Computed values

RhPt6Au in P4/mmm by r2SCAN → saturation magnetisation μ_0M_s 0.32 T, spin polarization at EF -18 %
C14H16CdCl4N2 in P21/c by r²SCAN+rVV10 shifted to the HSE06 gap → direct-transition absorption onset at α = 1 × 10⁴ cm⁻¹ 3.43 eV, theoretical onset–gap separation (E_onset − E_gap) 0.03 eV, direct-transition absorption onset at α = 10 × 10⁴ cm⁻¹ 3.45 eV, 589 nm absorption coefficient due to k-conserving transitions 0.00 per μm, maximum theoretical PV efficiency for a 0.5-micrometer-thick absorber (direct absorption only) 1.4 %